Simulation summary

Q: What does HSE06 give for OsBeGe (P3_112)?
A: The calculated E_g (direct) is 1.01 eV and the calculated band-gap energy (incl. SOC) is 0.78 eV.

Q: What does HSE06 give for Rb2NaNi2F7 (I4/mmm)?
A: The calculated E_g (direct) is 6.31 eV.

Q: What does HSE06 give for AgCuCl6 (P-1)?
A: The calculated E_g (direct) is 1.67 eV.

Q: What does HSE06 give for huntite-type CeSc3(BO3)4?
A: The calculated E_g (direct) is 4.79 eV.